First-principles data

Formula; Space group; Theory; Remark; Result
tetragonal BaGa; No. 139; SevenNet-0 (machine-learned potential); -; "unit cell volume 528.3 Å³; number of formula units Z 8"
tetragonal SiGe₃; No. 115; DFT (r2SCAN); -; "unit cell volume 88.65 Å³; number of formula units Z 1; volume per atom 22.16 Å³"
GdMg11TiSi11O36; Pm; DFT (r2SCAN); -; "cell volume V 508.2 Å³; number of formula units Z 1; volume per atom 8.470 Å³"
LiCu2SbS4; I-42m; DFT (r2SCAN); -; "cell volume V 321.5 Å³; number of atoms in the cell 16"
monoclinic SrBi₂Mo₄O₁₆; No. 15; DFT (r2SCAN); -; unit-cell volume (92 atoms) 1285 Å³
orthorhombic Bi₂CdGeO₆; No. 60; DFT (r2SCAN); -; unit-cell volume (Z = 4) 599.6 Å³
orthorhombic Ru₅Pb₃; No. 65; DFT (r2SCAN); -; "volume of the unit cell 274.4 Å³; number of atoms in the cell 16; volume per atom 17.15 Å³"
orthorhombic SrPd₂In; No. 59; DFT (r2SCAN); -; "unit cell volume (8 atoms) 191.5 Å³; volume per atom 23.94 Å³"
Cd2SSe; P-4m2; Stillinger-Weber (force field); -; "cell volume 104.9 Å³; number of atoms in the cell 4"
orthorhombic TaNbO₅; No. 63; SevenNet-0 (machine-learned potential); -; volume of the unit cell (Z = 4) 545.6 Å³
trigonal Ge₂Te; No. 164; r2SCAN+rVV10; -; "volume of the conventional unit cell 2061 Å³; number of atoms in the cell 78; volume per atom 26.42 Å³"
C7Si3; R3m; DFT (PBEsol); -; "unit cell volume (hexagonal axes) 258.8 Å³; number of atoms in the cell 30"
monoclinic Co₄CuAgAl₄; No. 6; HISS; doubtful: the cell isn't fully relaxed; "unit-cell volume 137.6 Å³; number of atoms in the cell 10"
monoclinic Cd₂ZnSe₃; No. 8; DFT (PBEsol); -; "unit cell volume 313.7 Å³; number of formula units Z 2; volume per atom 26.14 Å³"
monoclinic RbCaHgBr₅; No. 15; r2SCAN+rVV10; -; unit-cell volume (32 atoms) 1134 Å³
tetragonal CsLiTa₂O₆; No. 123; DFT (PBE); -; "volume of the conventional unit cell 132.6 Å³; number of formula units Z 1"
rhombohedral CuCoS₂; No. 166; PET-OMat-S (machine-learned potential); -; "unit cell volume (hexagonal axes) 194.4 Å³; number of atoms in the cell 12; volume per atom 16.20 Å³"
hexagonal titanium diboride; -; DFT (r2SCAN); -; unit cell volume (3 atoms) 25.53 Å³
TaNb3Sn2O12; P1; r2SCAN+D3(BJ); -; "cell volume V 231.5 Å³; number of atoms in the cell 18"
monoclinic Sb₂SeTe₂; No. 12; PET-OMAD-S+D3(BJ) (machine-learned potential); -; cell volume V (Z = 4) 543.7 Å³
orthorhombic tellurium dioxide; No. 26; rVV10; -; "unit-cell volume 189.7 Å³; number of formula units Z 4"
MgZn2O3; R3; DFT (PBEsol); -; "unit cell volume (hexagonal axes) 426.8 Å³; number of formula units Z 6"
Ag2AlInTe4; C2; PET-OMat-S (machine-learned potential); -; unit cell volume (16 atoms) 531.6 Å³
Hf6Zr2C; Fm-3m; DFT (r2SCAN); -; unit-cell volume (36 atoms) 741.6 Å³